DFT results

Task: estimate the HSE06 hybrid DFT result for tetragonal CuIn2Te4Tl [I-4].
Answer: calculated least direct gap 1.09 eV

Task: estimate the r2SCANh result for rhombohedral N2SnZr [R3m].
Answer: calculated least direct gap 2.64 eV, density 5.97 g/cm³ and energy above competing phases 322 meV/atom

Q: What does HSE06 hybrid DFT give for triclinic H5Na3O16S4 [P1]?
A: The calculated least direct gap is 7.77 eV and the calculated band gap with spin-orbit coupling is 7.77 eV.

Task: estimate the HSE06 hybrid DFT result for tetragonal LiNa2O4U [I4/mmm].
Answer: calculated least direct gap 3.66 eV

Q: What does r2SCAN+rVV10 give for orthorhombic Cs2S2Se [Cmc21]?
A: The calculated least direct gap is 1.43 eV.

Task: estimate the HSE06 hybrid DFT result for trigonal BaCd2O2S2Sr [P3m1].
Answer: calculated least direct gap 3.04 eV and calculated band gap with spin-orbit coupling 3.02 eV

Task: estimate the GW (G0W0 from r2SCAN) result for Co2P2O7 [P-1].
Answer: calculated least direct gap 4.83 eV, calculated band gap with spin-orbit coupling 4.77 eV, quasiparticle weight at valence top 0.72 and quasiparticle weight at conduction bottom 0.71

Task: estimate the HSE06 hybrid DFT result for lithium niobite (LiNbO2).
Answer: calculated least direct gap 2.41 eV and calculated band gap with spin-orbit coupling 2.36 eV

Task: estimate the HSE06 hybrid DFT result for tetragonal O6ScTaTi [P42nm].
Answer: calculated least direct gap 4.02 eV, calculated band gap with spin-orbit coupling 3.91 eV and calculated least direct gap with spin-orbit coupling 4.01 eV

Task: estimate the r2SCAN+rVV10 result for hexagonal GaK3Sb4Sr3 [P63mc].
Answer: calculated least direct gap 0.65 eV and calculated band gap with spin-orbit coupling 0.55 eV

Q: What does HSE06 hybrid DFT give for rhombohedral Na6O6Pu [R-3]?
A: The calculated least direct gap is 2.75 eV.

Q: What does HSE06 hybrid DFT give for Bi2In4S9 [P-3c1]?
A: The calculated least direct gap is 2.21 eV, the calculated band gap with spin-orbit coupling is 1.67 eV and the calculated least direct gap with spin-orbit coupling is 1.90 eV.

Task: estimate the HSE06 hybrid DFT result for Yb3P6O6N8 [P-3].
Answer: calculated least direct gap 3.17 eV, calculated band gap with spin-orbit coupling 2.51 eV and calculated least direct gap with spin-orbit coupling 2.51 eV

Task: estimate the HSE06 hybrid DFT result for monoclinic B3H12N2Rb [P21/c].
Answer: calculated least direct gap 7.54 eV and calculated band gap with spin-orbit coupling 7.51 eV

Task: estimate the HSE06+D3 result for orthorhombic cesium lead triiodide [Pnma].
Answer: calculated least direct gap 3.24 eV, density 5.61 g/cm³ and energy above competing phases -19 meV/atom

Task: estimate the HSE06 hybrid DFT result for monoclinic C8H5CuN2O2 [P21/c].
Answer: calculated least direct gap 1.88 eV and calculated band gap with spin-orbit coupling 1.87 eV